r²SCAN+rVV10 gives melt-quenched amorphous zirconium lanthanum titanium silicon oxide (La/(Zr+La+Ti+Si) = 0.26, Ti/(Zr+La+Ti+Si) = 0.12, Si/(Zr+La+Ti+Si) = 0.11) (remark: a learned potential made the glass) a density ρ of 5.20 g cm⁻³. r2SCAN gives CuAg5Ni4 (space group P4/mmm) a density ρ of 10.01 g cm⁻³, a nearest-neighbor distance averaged over all atoms of 2.679 Å, a lattice constant a of 2.732 Å, a c lattice constant of 18.62 Å and a mean bond length between the Ag site and its 12 nearest neighbours of 2.699 Å. r²SCAN+rVV10 gives melt-quenched amorphous zinc indium zirconium oxide (In/(Zn+In+Zr) = 0.34, Zr/(Zn+In+Zr) = 0.2) (remark: a learned potential made the glass) a density ρ of 5.963 g cm⁻³, an elastic modulus of 96.224 GPa, an average number of nearest neighbors per cation of 5.012, an average bond length d_avg of 2.079 Å and an energy of formation of -2.138 eV/atom. r2SCAN predicts that InScCa (space group P63/mmc) has a density ρ of 4.16 g cm⁻³, an E_compound − E_competing phases of 55 meV atom⁻¹, a cohesive energy per atom of 3.25 eV/atom and a total DOS at the Fermi energy of 0.16 per eV per atom. r2SCAN predicts that CsGdRu4Si4 (space group P4/mmm) has a density ρ of 6.42 g cm⁻³, a cohesive energy per atom of 5.46 eV/atom and a total DOS at the Fermi energy of 0.492 per eV per atom. r2SCAN gives AlSiP (space group P3m1) a density ρ of 2.32 g cm⁻³, an E_compound − E_competing phases of 58 meV atom⁻¹ and a cohesive energy per atom of 4.32 eV/atom. r2SCAN gives W6MgO12 (space group R-3) a density ρ of 9.66 g cm⁻³ and a cohesive energy per atom of 6.51 eV/atom. r2SCAN predicts that Mo4Zr3Hf3N6S8Br4F2 (space group P1) has a density ρ of 5.39 g cm⁻³, an E_compound − E_competing phases of 28 meV atom⁻¹ and a cohesive energy per atom of 5.63 eV/atom. r2SCAN predicts that HfTa2Nb (space group F-43m) has a density ρ of 13.96 g cm⁻³, an E_compound − E_competing phases of 102 meV atom⁻¹, a cohesive energy per atom of 7.06 eV/atom and a total DOS at the Fermi energy of 1.58 per eV per atom. r2SCAN gives Al2Ga2PSb3 (space group C2) a density ρ of 4.582 g cm⁻³, a nearest-neighbor distance averaged over all atoms of 2.495 Å, a lattice constant a of 13.35 Å, a lattice parameter b of 5.984 Å, a c lattice constant of 5.983 Å and a β (conventional cell) of 116.6 degrees. PBEsol gives Ta3Co (space group Cmcm) a density ρ of 15.86 g cm⁻³, a nearest-neighbor distance averaged over all atoms of 2.661 Å, a lattice constant a of 6.125 Å, a lattice parameter b of 9.198 Å, a c lattice constant of 4.474 Å and a mean bond length between the Co site and its 14 nearest neighbours of 2.948 Å. r2SCAN predicts that CsOCN (space group Ima2) has a density ρ of 3.40 g cm⁻³, an E_compound − E_competing phases of 13 meV atom⁻¹ and a cohesive energy per atom of 5.07 eV/atom.